First-principles data

RuNbLa [P4/nmm] was studied in DFT-r2SCAN, where its energy above hull equals 87 meV/atom, its cohesive energy equals 5.76 eV/atom, its states at Fermi level equals 1.00 per eV per atom, its unenhanced Sommerfeld coefficient equals 7.08 mJ/(mol K²) and its density equals 7.97 g/cm³.
Within DFT-r2SCAN, YIr6Si4 [P-6m2] is found to have an energy above hull of 2 meV/atom, a cohesive energy of 6.87 eV/atom, a states at Fermi level of 0.27 per eV per atom, an unenhanced Sommerfeld coefficient of 7.0 mJ/(mol K²), a density of 13.95 g/cm³ and a formation energy with spin-orbit coupling of -0.889 eV/atom.
TiO (titanium monoxide) [P6_3/mmc] was studied in harmonic phonons (r²SCAN+U, with PBEsol+U's Born charges), where its harmonic heat capacity at 298 K by r2SCAN+U equals 39.0 J/(mol K) and its harmonic heat capacity per volume at 298 K by r2SCAN+U equals 3.25 MJ/(m³·K). When TiO (α) is measured, the heat capacity is 9.55 cal/(mol K) (298 K).
Pd12Al3Bi [P4/mmm] was studied in DFT-r2SCAN, where its energy above hull equals 34 meV/atom, its cohesive energy equals 4.41 eV/atom, its states at Fermi level equals 0.61 per eV per atom, its unenhanced Sommerfeld coefficient equals 22.9 mJ/(mol K²), its density equals 10.71 g/cm³ and its formation energy with spin-orbit coupling equals -0.500 eV/atom.